Computed values

Q: What does Stillinger-Weber (force field) give for rhombohedral Cd₄HgS₃Te₂ (#160)?
A: The volume is 28.2 Å^3/atom.